Simulation summary

compound; space group; theory; cell volume [Å³]; number of formula units Z
cesium rubidium calcium antimonide (CsRbCa2Sb2); P4mm; HSE; 256.1; 1